## tetragonal LaTaNbRu3 (No. 139)
BEEF-vdW results
volume: 18 Å³/atom

## CaAuZn2Si (I4mm)
r2SCAN meta-GGA results
volume: 19 Å³/atom

## monoclinic SrMg3Au (No. 11)
r2SCAN meta-GGA results
volume: 26 Å³/atom

## rhombohedral Bi2Ga2AlSb5 (No. 160)
PET-OMAD-S (machine-learned potential) results
volume: 33 Å³/atom

## MnNbVSe4 (Cm)
r2SCAN meta-GGA results
volume: 20 Å³/atom

## tetragonal HfCo4Si2 (No. 136)
r2SCAN meta-GGA results
volume: 12 Å³/atom

## triclinic Ba3AlN3 (No. 2)
r2SCAN meta-GGA results
volume: 20 Å³/atom

## tetragonal Y2Mg3Ge3O12 (No. 142)
r2SCAN meta-GGA results
volume: 11 Å³/atom

## monoclinic BaLiBiTe3 (No. 11)
r2SCAN meta-GGA results
volume: 35 Å³/atom

## orthorhombic HfPtGa2 (No. 63)
DFT (PBEsol) results
volume: 16 Å³/atom

## Ba2SrSiCl2 (Immm)
r²SCAN+rVV10 results
volume: 34 Å³/atom

## tetragonal Rh5Pd (No. 123)
r2SCAN meta-GGA results
volume: 14 Å³/atom